According to r2SCAN meta-GGA, As3 Ga3 In2 S3 (#25) has an electronic permittivity by r2SCAN of 7.92.

At the r2SCAN meta-GGA level, Ge1 In1 P1 Si1 (#31) shows an electronic permittivity by r2SCAN of 11.62.

At the r2SCAN meta-GGA level, Be2 Ge1 N4 Si1 (#31) shows an electronic permittivity by r2SCAN of 4.57.

According to r2SCAN meta-GGA, yttrium zirconium oxide (Y<sub>2</sub>ZrO<sub>5</sub>) (#15) has an electronic permittivity by r2SCAN of 4.17.

According to r2SCAN meta-GGA, lithium zinc oxide (Li<sub>6</sub>Zn<sub>13</sub>O<sub>16</sub>) (#218) has an electronic permittivity by r2SCAN of 3.88.

According to r2SCAN meta-GGA, delafossite YCuO<sub>2</sub> (#166) has an electronic permittivity by r2SCAN of 4.63.

At the r2SCAN meta-GGA level, indium gallium oxide (In<sub>2</sub>Ga<sub>4</sub>O<sub>9</sub>) (#165) shows an electronic permittivity by r2SCAN of 4.18.